Calculated properties

Calculations on KUS3 (P63/mmc) with r2SCAN with independent particles and HSE06's gap yield a polarization anisotropy of the absorption onset of 0.07 eV, a high-frequency dielectric constant ε∞ in the independent-particle approximation of 6.05, a maximum theoretical power conversion efficiency (PCE) of a solar absorber layer 30 nm thick of 11.0 % and an absorption coefficient at 589 nm of 4.30 per μm.
With r2SCAN with independent particles and HSE06's gap, we obtain for LiBe₄In₄Al₅Si₆N₂₀ (Pc, No. 7) (gap: HSE06, wavelength: 589, thickness: 500) a polarization anisotropy of the absorption onset of 0.06 eV, an absorption coefficient at 589 nm of 0.00 per μm, a maximum theoretical power conversion efficiency (PCE) of a solar absorber layer 500 nm thick of 0.0 %, a high-frequency dielectric constant ε∞ in the independent-particle approximation of 4.41 and an Abbe no. of 38.1.